Simulation summary

Formula  Space group  Theory  Result
niobium(III) nitride  Fm$\bar{3}$m  DFT (PBE)  unit cell volume (8 atoms) 86.53 Å³
Ga$_2$Al$_2$AsP$_3$  Fmm2  SevenNet-0 (machine-learned potential)  unit cell volume 687.9 Å³; number of formula units Z 4
Cd3HgSSeTe2  Amm2  DFT (PBEsol)  unit cell volume 484.3 Å³; number of formula units Z 2
Pt$_4$Cu  I4/m  HISS  conventional cell volume (10 atoms) 144.9 Å³